Simulation summary

Q: What does GGA-PBEsol give for defect chalcopyrite Ga2ZnS4?
A: The volume of the conventional unit cell is 288.6 Å³ and the number of atoms in the cell is 14.